When MgNbIr2 (P4/mmm) is calculated with r2SCAN meta-GGA, the unit cell volume (4 atoms) is 62.20 Å³ and the volume per atom is 15.55 Å³.
We ran r2SCAN+D3(BJ) on Lu2PbI2 (R-3m) and found that its unit cell volume (hexagonal axes, Z = 3) is 507.3 Å³.
When PdF4 (I41md) is calculated with SevenNet-0 (machine-learned potential), the conventional cell volume (20 atoms) is 265.8 Å³.
When In2TiCl6 (Fm-3m) is calculated with HSEsol, the volume of the unit cell (Z = 4) is 910.4 Å³ and the volume per atom is 25.29 Å³.
When Co13Rh3 (P-6m2) is calculated with r2SCAN meta-GGA, the cell volume V is 183.8 Å³ and the number of atoms in the cell is 16.
We ran PET-MAD-S 1.6 (machine-learned potential) on TaWSi4 (F222) and found that its unit cell volume is 330.1 Å³ and its number of formula units Z is 4.
We ran DFT (PBEsol) on MgHgTe2 (Pmn2_1) and found that its cell volume is 271.3 Å³ and its number of formula units Z is 2.
When ZnHfN2 (Pna21) is calculated with r2SCAN meta-GGA, the unit cell volume (16 atoms) is 213.9 Å³.
When Si2C3 (R3m) is calculated with PET-MAD-S 1.6 (machine-learned potential), the volume of the unit cell (hexagonal axes, Z = 6) is 288.6 Å³.
We ran HSE06 hybrid DFT on LiPb3SiSe4Cl3 (P63) and found that its unit-cell volume (Z = 2) is 662.6 Å³.
When YAsGa4Al2N8 (I-4m2) is calculated with PET-OMat-S (machine-learned potential), the volume of the unit cell is 407.7 Å³ and the number of formula units Z is 2.
We ran PBE+D3(BJ) on Al3PAs2 (I-4m2) and found that its cell volume (12 atoms) is 262.6 Å³.
When YInSc5N7 (Cm) is calculated with DFT (PBEsol), the conventional cell volume (Z = 2) is 330.4 Å³.
When ordered Zn0.75Cd0.25Cl2 (R-3m) is calculated with PET-OMat-S+D3(BJ) (machine-learned potential), the volume of the unit cell (hexagonal axes, 36 atoms) is 802.8 Å³.
When Ba3La (Cmmm) is calculated with DFT (PBEsol), the unit-cell volume (8 atoms) is 396.6 Å³ and the volume per atom is 49.57 Å³.
When SnSi3O8 (P2) is calculated with rigid-ion Morse (force field) (remark: doubtful: it relaxed to a cell whose proportions differ from the given one's by over 8%), the unit cell volume is 114.6 Å³, the number of formula units Z is 1 and the volume per atom is 9.551 Å³.
When ZnInOF3 (Amm2) is calculated with r2SCAN+rVV10, the volume of the conventional unit cell (Z = 2) is 150.4 Å³.
We ran MACE-MPA-0 (machine-learned potential) on PdAuPb4Sb4 (C222) and found that its unit cell volume (20 atoms) is 563.0 Å³.
When V4W5 (C2/m) is calculated with DFT (PBEsol), the unit cell volume is 259.6 Å³ and the number of formula units Z is 2.
When Mg3Au (I-4) is calculated with r2SCAN meta-GGA, the conventional cell volume (32 atoms) is 649.6 Å³.
When Sr4In3 (C2/c) is calculated with r2SCAN meta-GGA, the volume of the conventional unit cell (Z = 4) is 1092 Å³ and the volume per atom is 39.01 Å³.
We ran PET-OMat-S (machine-learned potential) on MoFeSn (P6_3/mmc) and found that its unit cell volume is 94.61 Å³ and its number of formula units Z is 2.
When Ti2MoNi (P4/mmm) is calculated with r2SCAN meta-GGA, the conventional cell volume (Z = 1) is 58.45 Å³.
We ran r2SCAN+rVV10 on K3MgBiCN2 (P3m1) and found that its unit cell volume (Z = 1) is 196.3 Å³.
When SrPbS2 (R-3m) is calculated with r2SCAN meta-GGA, the volume of the conventional unit cell (hexagonal axes, Z = 3) is 327.2 Å³.
When Ni3Fe (Pmmm) is calculated with r2SCAN meta-GGA, the volume of the unit cell (Z = 1) is 43.40 Å³.
We ran GFN1-xTB (tight binding) on GaO (Imm2) and found that its cell volume V is 132.9 Å³, its number of atoms in the cell is 8 and its volume per atom is 16.62 Å³.
We ran r2SCAN meta-GGA on ordered Hf0.5Zr0.5SiSe4 (C222) and found that its conventional cell volume is 634.4 Å³, its number of atoms in the cell is 24 and its volume per atom is 26.43 Å³.
We ran PET-OMat-S (machine-learned potential) on Pb4GeTe5 (R-3m) and found that its conventional cell volume (hexagonal axes) is 1011 Å³, its number of atoms in the cell is 30 and its volume per atom is 33.69 Å³.
We ran r2SCAN+U on LaLuCu2O6 (Pmn2_1) and found that its volume of the conventional unit cell is 239.0 Å³ and its number of formula units Z is 2.
We ran SevenNet-0 (machine-learned potential) on CaTi4O8 (R-3m) and found that its cell volume V (hexagonal axes) is 523.6 Å³ and its number of atoms in the cell is 39.
We ran r2SCAN meta-GGA on Hf6Al2N (Fm-3m) and found that its unit cell volume (36 atoms) is 667.4 Å³ and its volume per atom is 18.54 Å³.